DFT results

TlGaAlP3 in P3m1, #156 | r2SCAN+D3(BJ) | unit cell volume (6 atoms) 134.1 Å³
WMoGeSi3 in Amm2 | PET-MAD-S 1.6 (machine-learned potential) | unit-cell volume (12 atoms) 164.5 Å³ | volume per atom 13.71 Å³
Pb4SnS5 in I4/mmm, #139 | PET-OMAD-S (machine-learned potential) | unit cell volume (20 atoms) 506.4 Å³ | volume per atom 25.32 Å³
PbGe9Si2 in P3m1, #156 | PET-MAD-S 1.6 (machine-learned potential) | cell volume 285.8 Å³ | number of atoms in the cell 12 | volume per atom 23.82 Å³